Compound, Symmetry, Theory, Remark, Result
PdPtSi2, "Pmc2_1, orthorhombic", r2SCAN meta-GGA, -, volume of the unit cell (Z = 2) 119.6 Å³; volume per atom 14.95 Å³
AlGa4InP6, "Cm, monoclinic", PET-OMAD-S (machine-learned potential), -, volume of the unit cell 504.0 Å³; number of formula units Z 2
Mn2BaP2, "I4/mmm, tetragonal", r2SCAN+D4, -, volume of the unit cell 210.2 Å³; number of formula units Z 2
cubic CdTe, -, r2SCAN meta-GGA, -, volume of the unit cell 279.6 Å³; number of formula units Z 4
TaNbO5, Pm, PET-OMat-S (machine-learned potential), -, volume of the unit cell 100.0 Å³; number of atoms in the cell 7
LaLi2CsI6, "R3, rhombohedral", r2SCAN meta-GGA, -, "volume of the unit cell (hexagonal axes, 30 atoms) 1236 Å³"
Co3Cu3Se8, "R-3m, rhombohedral", r2SCAN meta-GGA, -, "volume of the unit cell (hexagonal axes, Z = 3) 757.7 Å³"
WSe3, "P2_1/m, monoclinic", r2SCAN+rVV10, -, volume of the unit cell 180.2 Å³; number of atoms in the cell 8
HfTiO4, "Cmmm, orthorhombic", DFT (PBEsol), -, volume of the unit cell 136.7 Å³; number of formula units Z 2
RhCa2, "I4/mcm, tetragonal", PET-OMat-S (machine-learned potential), -, volume of the unit cell 313.3 Å³; number of formula units Z 4
ZrSSe, "P3m1, trigonal", PBE+D3(BJ), -, volume of the unit cell 69.27 Å³; number of atoms in the cell 3; volume per atom 23.09 Å³
chalcopyrite GaLiTe2, -, DFT-LDA, -, volume of the unit cell 450.2 Å³; number of atoms in the cell 16; volume per atom 28.14 Å³
Ga4Al2N3As3, P3m1, DFT (PBEsol), -, volume of the unit cell 195.7 Å³; number of formula units Z 1
Co4Fe9Mn3, "Pmmm, orthorhombic", SevenNet-l3i5 (machine-learned potential), -, volume of the unit cell (Z = 1) 181.6 Å³
HgZnCd6Se8, "P1, triclinic", PET-OMat-S (machine-learned potential), -, volume of the unit cell 466.6 Å³; number of atoms in the cell 16
zinc-blende CuCl, -, PBE0, -, volume of the unit cell (Z = 4) 161.1 Å³
GaYN2, "R-3m, rhombohedral", optB88-vdW, -, volume of the unit cell (hexagonal axes) 147.5 Å³; number of formula units Z 3; volume per atom 12.29 Å³
SnGe, "P6_3/mmc, hexagonal", GFN1-xTB (tight binding), doubtful: it relaxed to a cell whose proportions differ from the given one's by over 8%, volume of the unit cell (4 atoms) 85.37 Å³
Si17P10S3, "Pm, monoclinic", r2SCAN meta-GGA, -, volume of the unit cell (30 atoms) 678.9 Å³
zinc-blende CdSe, F-43m, DFT (PBE), -, volume of the unit cell (8 atoms) 236.5 Å³; volume per atom 29.56 Å³
ScYO3, "Pnma, orthorhombic", DFT (PBE), -, volume of the unit cell 250.3 Å³; number of atoms in the cell 20; volume per atom 12.52 Å³
CuNiLi2O4, "I-4m2, tetragonal", DFT (PBEsol), -, volume of the unit cell 131.4 Å³; number of formula units Z 2
Be2Pt, "Fd-3m, cubic", DFT (PBE), -, volume of the unit cell 247.0 Å³; number of atoms in the cell 24; volume per atom 10.29 Å³
Au3LiRb2, "P-3m1, trigonal", r2SCAN+SOC, -, volume of the unit cell 192.6 Å³; number of atoms in the cell 6